When monoclinic Ba3Si2N2 (P21/m, no. 11) is calculated with r2SCAN+rVV10, the mean Bader charge on barium atoms is 1.30 e, the mean Bader charge on silicon atoms is 0.11 e and the mean Bader charge on nitrogen atoms is -2.07 e.
We ran r2SCAN+rVV10 on triclinic C25H31O2Rh (P1, no. 1) and found that its elastic modulus c44 is 10.2 GPa, its elastic modulus c55 is 4.8 GPa, its elastic modulus c66 is 9.8 GPa, its elastic modulus c14 is 1.9 GPa, its elastic modulus c15 is -1.4 GPa and its elastic modulus c16 is -2.9 GPa.
When MnGa2AlSe6 (C2/c) is calculated with DFT (r2SCAN), the net magnetic moment μ is 0.40 μB/atom.
We ran DFT (PBEsol) on trigonal CoAuAgIn2 (P3m1, no. 156) and found that its enthalpy of formation is 0.06 eV per atom.